Computed values

According to r²SCAN, Te2Ti in R-3m, no. 166 has an electron phonon coupling lambda of 0.34, a three lowest branches share of lambda of 26 %, a superconducting temperature of 0.00 K, a superconducting temperature anisotropic of 0.23 K, a Sommerfeld coefficient with phonon enhancement of 4.3 mJ/(K² mol of formula units) and a states of both spins at Fermi level of 0.45 per eV per atom.
At the r²SCAN level, CoTa2 in I4/mcm, no. 140 shows an electron phonon coupling lambda of 0.54, a three lowest branches share of lambda of 32 %, a superconducting temperature of 1.6 K, a superconducting temperature anisotropic of 1.7 K, a superconducting temperature by McMillan's formula of 1.8 K and a superconducting temperature by Allen and Dynes formula of 1.8 K. In experiments on it, the superconducting temperature is 0.82 K (C16).
According to r²SCAN, Pd6SbSc in P4/mmm, no. 123 has an electron phonon coupling lambda of 0.35, a three lowest branches share of lambda of 41 %, a superconducting temperature of 0.00 K, a superconducting temperature anisotropic of 0.00 K, a Sommerfeld coefficient with phonon enhancement of 8.0 mJ/(K² mol of formula units) and a states of both spins at Fermi level of 0.31 per eV per atom.
At the PBEsol + spin-orbit coupling level, NTaTi in P3m1, no. 156 shows an electron phonon coupling lambda of 0.20, a three lowest branches share of lambda of 46 %, a superconducting temperature of 0.00 K, a superconducting temperature anisotropic of 0.00 K, a Sommerfeld coefficient with phonon enhancement of 2.2 mJ/(K² mol of formula units) and a states of both spins at Fermi level of 0.26 per eV per atom.
According to PBEsol + spin-orbit coupling, Au2Y3 in P4/mbm, no. 127 has an electron phonon coupling lambda of 0.44, a three lowest branches share of lambda of 30 %, a superconducting temperature of 0.26 K, a superconducting temperature anisotropic of 0.24 K, a superconducting temperature by McMillan's formula of 0.33 K and a superconducting temperature by Allen and Dynes formula of 0.33 K.
According to r²SCAN, CaCoSi in P4/nmm has an electron phonon coupling lambda of 0.27, a three lowest branches share of lambda of 46 %, a superconducting temperature of 0.00 K, a superconducting temperature anisotropic of 0.00 K, a Sommerfeld coefficient with phonon enhancement of 4.0 mJ/(K² mol of formula units) and a states of both spins at Fermi level of 0.44 per eV per atom.
At the PBEsol + spin-orbit coupling level, hP12-WB2 in P63/mmc shows an electron phonon coupling lambda of 0.36, a three lowest branches share of lambda of 24 %, a superconducting temperature of 0.22 K, a superconducting temperature anisotropic of 0.32 K, a superconducting temperature by McMillan's formula of 0.26 K and a superconducting temperature by Allen and Dynes formula of 0.27 K.
At the PBEsol + spin-orbit coupling level, BSn3Zr5 in P63/mcm, no. 193 shows an electron phonon coupling lambda of 0.37, a three lowest branches share of lambda of 19 %, a superconducting temperature of 0.15 K, a superconducting temperature anisotropic of 0.16 K, a superconducting temperature by McMillan's formula of 0.16 K and a superconducting temperature by Allen and Dynes formula of 0.17 K.
According to r²SCAN, Ge3NiSm in Cmmm, no. 65 has an electron phonon coupling lambda of 0.43, a three lowest branches share of lambda of 17 %, a superconducting temperature without 4f moments of 0.39 K, a superconducting temperature anisotropic without 4f moments of 0.65 K, a superconducting temperature by McMillan's formula without 4f moments of 0.44 K and a superconducting temperature by Allen and Dynes formula without 4f moments of 0.45 K.
At the r²SCAN level, MgNi3Si6 in R-3m shows an electron phonon coupling lambda of 0.26, a three lowest branches share of lambda of 19 %, a superconducting temperature of 0.00 K, a superconducting temperature anisotropic of 0.00 K, a Sommerfeld coefficient with phonon enhancement of 6.2 mJ/(K² mol of formula units) and a states of both spins at Fermi level of 0.21 per eV per atom.
According to r²SCAN, InMg14Zn in P4/mmm, no. 123 has an electron phonon coupling lambda of 0.33, a three lowest branches share of lambda of 19 %, a superconducting temperature of 0.00 K, a superconducting temperature anisotropic of 0.00 K, a Sommerfeld coefficient with phonon enhancement of 19 mJ/(K² mol of formula units) and a states of both spins at Fermi level of 0.39 per eV per atom.
According to r²SCAN, DyZn5 in P6/mmm, no. 191 has an electron phonon coupling lambda of 0.43, a three lowest branches share of lambda of 39 %, a superconducting temperature without 4f moments of 0.33 K, a superconducting temperature anisotropic without 4f moments of 0.38 K, a superconducting temperature by McMillan's formula without 4f moments of 0.37 K and a superconducting temperature by Allen and Dynes formula without 4f moments of 0.38 K.
At the r²SCAN level, PtW in Pmma, no. 51 shows an electron phonon coupling lambda of 0.34, a three lowest branches share of lambda of 28 %, a superconducting temperature of 0.00 K, a superconducting temperature anisotropic of 0.17 K, a Sommerfeld coefficient with phonon enhancement of 3.7 mJ/(K² mol of formula units) and a states of both spins at Fermi level of 0.59 per eV per atom.
According to PBEsol + spin-orbit coupling, SrAuAl in P213 has an electron phonon coupling lambda of 0.21, a three lowest branches share of lambda of 23 %, a superconducting temperature of 0.00 K, a superconducting temperature anisotropic of 0.00 K, a Sommerfeld coefficient with phonon enhancement of 2.2 mJ/(K² mol of formula units) and a states of both spins at Fermi level of 0.26 per eV per atom.